AlSiCN (P3m1) / r²SCAN / ρ 3.24 g/cm³ / energy above the convex hull of competing phases 38 meV atom⁻¹ / E_coh per atom 6.09 eV per atom
amorphous Al83Hf17 oxynitride with 28% N / r²SCAN+rVV10 (remark: a learned potential made the glass) / mass density 4.62 g/cm³
orthorhombic InY₂N (Cmcm, orthorhombic) / r²SCAN / ρ 6.21 g/cm³ / energy above the convex hull of competing phases 76 meV atom⁻¹ / E_coh per atom 5.08 eV per atom / DOS at EF 0.31 per eV per atom
monoclinic Ta₂InYO₈ (P2, monoclinic) / r²SCAN / ρ 7.682 g/cm³ / mean nearest-neighbor separation 1.972 angstrom / a-axis length 4.992 angstrom / cell parameter along the b axis 5.765 angstrom / unit cell dimension c 5.216 angstrom / conventional unit cell angle β 92.70 deg
Co2CrGa (Fm-3m) / r²SCAN / ρ 8.71 g/cm³ / E_coh per atom 4.00 eV per atom / DOS at EF 0.50 per eV per atom
orthorhombic Al₃Rh₂La (Cmcm, orthorhombic) / r²SCAN / ρ 6.39 g/cm³ / energy above the convex hull of competing phases 28 meV atom⁻¹ / E_coh per atom 5.18 eV per atom / DOS at EF 0.45 per eV per atom
trigonal AlFe₈Ta₂Ti (P3m1, trigonal) / r²SCAN / ρ 9.29 g/cm³ / energy above the convex hull of competing phases 45 meV atom⁻¹ / E_coh per atom 5.26 eV per atom / DOS at EF 0.54 per eV per atom
orthorhombic C₃H₅F₅NNb (Pna2₁, orthorhombic) / r²SCAN+D3(BJ) / ρ 2.103 g/cm³ / mean nearest-neighbor separation 1.410 angstrom / a-axis length 10.99 angstrom / cell parameter along the b axis 9.364 angstrom / unit cell dimension c 7.457 angstrom / mean distance between the F site and its first-shell neighbors 1.877 angstrom
BaLaCuTe3 (Cmcm) / r²SCAN / ρ 5.89 g/cm³ / energy above the convex hull of competing phases -16 meV atom⁻¹ / E_coh per atom 4.31 eV per atom
orthorhombic barium metaniobate (BaNb₂O₆) (Pbam, orthorhombic) / r²SCAN / ρ 5.57 g/cm³ / energy above the convex hull of competing phases -51 meV atom⁻¹ / E_coh per atom 6.67 eV per atom; vs experiment: BaNb2O6 (phase not stated): density = 5.44 g/cm³
monoclinic TaNiLaSrO₆ (Cm, monoclinic) / r²SCAN+U / ρ 7.40 g/cm³ / energy above the convex hull of competing phases 16 meV atom⁻¹
orthorhombic SnCa₄O₂ (Pnma, orthorhombic) / r²SCAN / ρ 3.25 g/cm³ / energy above the convex hull of competing phases 288 meV atom⁻¹ / E_coh per atom 4.39 eV per atom / DOS at EF 0.27 per eV per atom